Simulation summary

We ran HSE06 on a two-dimensional crystal of ordered GaTe$_{0.25}$Se$_{0.25}$S$_{0.5}$ (remark: doubtful: it includes the strain energy of another functional's geometry) and found that its mixing energy relative to isostructural Ga$_2$SeS and Ga$_2$TeS sheets is 2.350 meV per atom.